Computed values

Compound	Space group	System	Method	Remark	Energy of formation [eV per atom]	measured
O4 Pt1 Zn2	Imma	Imma order with 46% unlike pairs	r²SCAN	-	-0.96	-
As1 In1	Cmcm	-	PBEsol	-	-0.06	As1 In1 (F-43m): formation enthalpy = -13.9 kcal/mol (298 K, hot-zone calorimetry)
As3 Ge3 Rb1	Pnma	-	r²SCAN	-	-0.26	-
MgPd2In	Fm-3m	-	r²SCAN	-	-0.70	-
Ba1 Ni1 Sr1 Zn1	R3m	-	r2SCAN+rVV10	-	-0.10	-
Be1 Mg1 Se2	Pna2_1	-	r2SCAN+rVV10	-	-1.16	-
Ce2 K3 Se6 Y1	C2/m	-	r2SCAN+rVV10	-	-2.04	-
RbBaUBr6	P-31c	-	r2SCAN+U	-	-2.07	-
Rb5YO4	Pmmn	-	r2SCAN+rVV10	-	-1.85	-
C10H8N2O2Te	P-1	-	rVV10	-	-0.10	-
Mn1 O6 Ta1 Zn2	P1	-	r2SCAN+U	-	-2.28	-
Li2MgIn	Fm-3m	-	vdW-DF-cx	-	-0.24	-
ordered Mg0.5Zn0.5In2Se4	R3m	-	MACE-MPA-0 (machine-learned potential)	-	-0.60	-
Ba3 Cu4 Si4	C2/m	-	r²SCAN	-	-0.27	-
C2 Nb4 S1 Sn1	P-6m2	-	r²SCAN	-	-0.72	-
Mg2HfTiP3N	C2/m	-	MACE-MPA-0 (machine-learned potential)	-	-0.74	-
Cl6 Fr2 Gd1 K1	Fm-3m	-	r2SCAN+rVV10	-	-2.50	-
Br5 Pb2 Rb1	I4/mcm	-	vdW-DF-cx	-	-1.17	-
Ag1 Al2 I1 Se3	Cm	-	r2SCAN+D4	doubtful: it includes the strain energy of another functional's geometry	-0.84	-
In1 Mg1 Pd1 Zr1	F-43m	-	WC	-	-0.46	-
Ba4Au9Al13	P-6m2	-	r²SCAN	-	-0.59	-
Zn0.25Mg0.75Te	P6_3mc	random-alloy phase	r2SCAN+rVV10	-	-0.89	-
Al1 Fr1 H2	Cmcm	-	r²SCAN	-	-0.23	-
Ni2 Sb2 Sr1	I4/mmm	-	PBEsol	-	-0.55	-
FeCu8	I4/mmm	-	MACE-MPA-0 (machine-learned potential)	not the ground state	0.08	-
ordered YCu2Ge0.5Si1.5	P-4m2	-	r²SCAN	-	-0.54	-
C1 N2 Zn1	I-42d	-	HSE06	-	0.29	-
Co2 Ir1 Sn1	P-3	-	r²SCAN	-	-0.01	-
Ag2 P2 Yb1	P-3m1	-	PBEsol	-	-0.47	-
Fr2 O7 S2	P-1	-	r²SCAN	-	-1.78	-
As1 Au1 O4 Pb1	P-1	-	r²SCAN	-	-1.13	-
Ir1 Mg1 O4	Cmmm	-	r²SCAN	-	-1.47	-